A (101) film of In₂LaPd₄ (approximately 9 Å thick, indexed in the unit cell of the ordered structure) was studied in N12, where its E_vac − EF equals 4.06 eV. Within r2SCAN+rVV10, a-LaYOx (La:Y = 61:39) (remark: a learned potential made the glass) is found to have a density of 5.75 g/cm^3. Within r2SCAN+U, Ca2LaMoO6 (space group P21/c) is found to have a mean atomic volume of 13.8 Å^3/atom. CaNiPb₃ (space group Pm3̄m, no. 221) was studied in r2SCAN, where its density equals 8.61 g/cm^3, its energy relative to the most stable decomposition products equals 246 meV/atom, its cohesive energy Ec equals 3.12 eV per atom and its electronic density of states at the Fermi level N(EF) equals 0.28 per eV per atom. Al₃AsInP₃ (space group P3m1, no. 156) was studied in r2SCAN, where its heat of formation equals -0.60 eV per atom. Within r2SCAN+rVV10, AmBrCl (space group Pnma, no. 62) is found to have a modulus of the chlorine nuclear quadrupole coupling e²Qq/h of 5.21 MHz and a max. NQR freq. (Cl) of 2.61 MHz. AsRh₂Te (space group P4mm, no. 99) was studied in r2SCAN+rVV10, where its electric field gradient (EFG) Vzz at tellurium nuclei equals -11.2 ×10²¹ V/m² and its EFG asymmetry parameter η at the Te site equals 0.00. Within r2SCAN+rVV10 shifted to the HSE06 gap, RhSiTe₃ (space group R3̄, no. 148) is found to have an ordinary refractive index at 589 nm of 4.68 and a refractive index nc at 589 nm of 3.38. Within r2SCAN, CuScSe₂ (space group C2/m, no. 12) is found to have a shear modulus μ of 34 GPa and an elastic modulus of 86 GPa. Within r2SCAN, Ag3In (space group I4/mmm) is found to have an absorptive part ε2 of the interband dielectric function averaged from 800 to 2500 nm of 22. Within r2SCAN with HSE06 band edges, the ZrO₂/crystalline IrNb interface, with 7 O/nm² at the interface (remark: a learned potential made the glass; doubtful) is found to have a p-type Schottky barrier of 3.343 eV. Al₂Au₂Sn (space group I4/mmm, no. 139) was studied in r2SCAN, where its density of states at the Fermi energy equals 0.38 per eV per atom.